Calculated properties

| formula | space group | functional | remark | bulk/shear modulus ratio | longitudinal speed of sound [km/s] | transverse sound velocity [km/s] | average sound velocity [km/s] | Debye temperature TD [K] | lower limit of lattice thermal conductivity [W/(m·K)] |
|---|---|---|---|---|---|---|---|---|---|
| Ba₃Pd₂ | R3̄, #148 | DFT-r2SCAN | metallic, and in good metals electrons carry most of the heat | 2.01 | 2.45 | 1.34 | 1.49 | 135 | 0.26 |
| BaPd₄O₈ | R3̄m, #166 | DFT-r2SCAN | - | 2.47 | 4.81 | 2.47 | 2.77 | 325 | 0.84 |
| HfNi₄Ag | F4̄3m, #216 | DFT-r2SCAN | metallic, and in good metals electrons carry most of the heat | 2.08 | 5.35 | 2.90 | 3.23 | 411 | 1.1 |
| RbCrUO₆(OH)·H₂O | P2₁/c, #14 | DFT-r2SCAN | - | 1.84 | 2.82 | 1.58 | 1.76 | 215 | 0.56 |